Calculated properties

According to PBE+U, SnCrYO5 in No. 2 has a volume of the unit cell of 246.7 Å³, a number of formula units Z of 2 and a volume per atom of 15.42 Å³.